DFT results

BaNiZrS3 in Cmcm, #63 was studied in r2SCAN, where its elastic constant (C44) equals 28.9 GPa, its elastic constant (C55) equals 37.0 GPa and its elastic constant (C66) equals 50.9 GPa.
A missing Se atom (VSe) in ordered MgTe0.5Se0.5 in I-42d, #122 was studied in r2SCAN+rVV10 with HSE06 band edges (remark: further charges may be stable), where its unpaired electrons (charge +2) equals 0.00, its unpaired electrons (charge 0) equals 0.00 and its unpaired electrons (charge -1) equals 1.
Y3Au5 in P-62m, #189 was studied in optB88-vdW, where its calculated band gap equals 0.0 eV.
cubic SrZrO3(110) deposited on Pb3O4(100) was studied in r2SCAN+rVV10, where its work of separation equals 1.29 J/m², its shortest distance across equals 2.11 Å and its interface dipole equals -0.31 eV.